Calculated properties

## tetragonal ordered In0.6Al0.4As0.2Sb0.8 [No. 119]
r²SCAN+D3(BJ)-ATM results
unit cell volume (20 atoms): 617.7 Å³

## LiTiPtTl [F-43m]
MS-B86bl results
conventional cell volume: 259.9 Å³
number of formula units Z: 4

## hexagonal InPd [No. 191]
DFT-LDA results
unit cell volume: 115.8 Å³
number of formula units Z: 3
volume per atom: 19.30 Å³

## rhombohedral Cu2IrZn [No. 160]
r²SCAN results
volume of the unit cell (hexagonal axes): 154.3 Å³
number of formula units Z: 3

## hexagonal GaSe (gallium(II) selenide) [No. 194]
MACE-MPA-0 (machine-learned potential) results
unit cell volume: 87.72 Å³
number of formula units Z: 2

## orthorhombic HfNTi2 [No. 65]
r²SCAN results
unit cell volume: 118.6 Å³
number of atoms in the cell: 8

## monoclinic H2MoTa2 [No. 12]
GGA-PBEsol results
volume of the unit cell: 110.9 Å³
number of atoms in the cell: 10
volume per atom: 11.09 Å³

## NaI [Fm-3m]
revPBE results
unit-cell volume (Z = 4): 298.5 Å³

## AgNiAsCl [R3m]
PBE+rVV10L results
volume of the conventional unit cell (hexagonal axes): 218.2 Å³
number of formula units Z: 3
volume per atom: 18.18 Å³

## tetragonal Ba2CoO6Ta [No. 127]
r²SCAN+U results
volume of the conventional unit cell: 269.6 Å³
number of formula units Z: 2
volume per atom: 13.48 Å³

## ilmenite sodium bismuthate(V) [No. 148]
GGA-PBE results
cell volume (hexagonal axes): 453.8 Å³
number of formula units Z: 6

## tetragonal AuGe3Sr [No. 107]
r²SCAN results
unit cell volume: 217.0 Å³
number of atoms in the cell: 10

## triclinic CuGdI5Na [No. 2]
r²SCAN results
volume of the unit cell: 625.6 Å³
number of formula units Z: 2
volume per atom: 39.10 Å³

## rhombohedral Bi2ITe [No. 166]
PBE+D3(BJ) results
unit-cell volume (hexagonal axes): 878.5 Å³
number of atoms in the cell: 24

## orthorhombic Au3Tm [No. 59]
revTPSS results
unit-cell volume: 149.1 Å³
number of formula units Z: 2

## monoclinic AgCo2Cu2 [No. 12]
MACE-MPA-0 (machine-learned potential) results
volume of the unit cell (10 atoms): 128.9 Å³
volume per atom: 12.89 Å³